r²SCAN gives monoclinic RbCu3S2 (rubidium copper sulfide) in C2/m, monoclinic a stiffness matrix element C46 of 8.2 GPa.
r²SCAN gives monoclinic Co2 Ge1 P1 in P21/c, monoclinic a mean atoms-in-molecules (AIM) basin volume for Co of 10.4 Å3, a mean atoms-in-molecules (AIM) basin volume for Ge of 13.8 Å3 and a mean atoms-in-molecules (AIM) basin volume for P of 13.1 Å3.
r²SCAN predicts that La3AuGa2 in P4/mmm has a bare conduction-electron plasma energy E_p of 3.61 eV, a smallest principal Drude plasma energy ħω_p of 3.51 eV, a lowest plasmon energy of 12.21 eV, a plasmonic quality factor −ε_1/ε_2 at 633 nm of 0.31, a solar absorptance at zero transmittance of 38 % and a fraction of daylight transmitted by a 10-nm-thick film of 22 %.
r²SCAN gives LaRhTiO6 in C2 a m_e* at 19° from c of 4.5 m_e, a b-axis electron effective mass of 14 m_e and an effective electron mass at 19° to the a* axis of 15 m_e.
PBEsol predicts that monoclinic Y2SnS4 (yttrium tin sulfide) in C2/m, monoclinic has an ε(0) of 33.5.
r²SCAN gives tetragonal Sr-Pt-In-Ga compound Sr2Pt4In3Ga in P-4m2, tetragonal a bare conduction-electron plasma energy E_p of 4.54 eV, a smallest principal Drude plasma energy ħω_p of 3.05 eV, a lowest plasmon energy of 10.92 eV, a plasmonic quality factor −ε_1/ε_2 at 633 nm of 0.71, a solar absorptance at zero transmittance of 33 % and a fraction of daylight transmitted by a 10-nm-thick film of 35 %.
r2SCAN+rVV10 predicts that tetragonal Li2 Si1 Te4 Zn1 in I-4, tetragonal has an electron band mass of 0.77 m_e.
r²SCAN predicts that orthorhombic Ir2 Rh1 Sn2 Y3 Zn1 in Amm2, orthorhombic has an electric field gradient V_zz at Rh of 5.73 ×10²¹ V/m², an asymmetry parameter of the electric field gradient at Rh of 0.27, an electric field gradient V_zz at Zn of -1.60 ×10²¹ V/m², an asymmetry parameter of the electric field gradient at Zn of 0.49, a magnitude of e²qQ/h at the Zn site of 4.72 MHz and a max. NQR freq. (Zn) of 1.36 MHz.
r²SCAN predicts that rhombohedral Ca-Pd-Zn compound Ca2Pd2Zn15 in R-3m, rhombohedral has a bare conduction-electron plasma energy E_p of 4.39 eV, a smallest principal Drude plasma energy ħω_p of 3.95 eV, a lowest plasmon energy of 11.66 eV, a plasmonic quality factor −ε_1/ε_2 at 633 nm of 0.98, a solar absorptance at zero transmittance of 26 % and a fraction of daylight transmitted by a 10-nm-thick film of 25 %.
HSE06 + spin-orbit coupling gives mobile holes (h⁺) in orthorhombic P3 Si1 Sn1 in Pnma, orthorhombic a thermopower S with 1e+18 carriers/cm³ at 900 K of -2 μV/K, a thermopower S with 1e+19 carriers/cm³ at 900 K of -2 μV/K, a thermopower S with 1e+20 carriers/cm³ at 900 K of -2 μV/K and a thermopower S with 1e+21 carriers/cm³ at 900 K of -6 μV/K.
HSE06 + spin-orbit coupling gives conduction-band electrons in orthorhombic GaNbO4 (gallium niobium oxide) in Pnc2, orthorhombic a thermopower S with 1e+18 carriers/cm³ at 900 K of -872 μV/K, a thermopower S with 1e+19 carriers/cm³ at 900 K of -674 μV/K, a thermopower S with 1e+20 carriers/cm³ at 900 K of -476 μV/K and a thermopower S with 1e+21 carriers/cm³ at 900 K of -277 μV/K.
r2SCAN+rVV10 gives trigonal Li1 N1 O2 Sc2 in P-3m1, trigonal an incompressibility of 140 GPa.
LDA gives tetragonal PbCl4 (lead chloride) in I-42m, tetragonal a lowest optical-branch frequency at the BZ center (negative for an imaginary mode) of 59.42 1/cm.
r²SCAN predicts that melt-quenched amorphous Co0.86Nb0.14 (remark: a learned potential made the glass; some cells are partly ordered) has a harmonic c_V at 500 K of 0.381 kJ/(kg K) and a harmonic c_V at 600 K of 0.384 kJ/(kg K).
r²SCAN gives SiO2 covered by AlTl (remark: a learned potential made the glass) an eWF of 3.786 eV, a work function of the metal surface exposed by separating the interface of 3.739 eV and an unrelaxed work of adhesion of 0.118 J/m^2.
r2SCAN+rVV10 predicts that orthorhombic Cs2PdAs2 (cesium palladium arsenide) in Cmcm, orthorhombic has a Bader partial charge averaged over Cs sites of 0.73 e, a Bader partial charge averaged over Pd sites of -0.28 e and a Bader partial charge averaged over As sites of -0.59 e.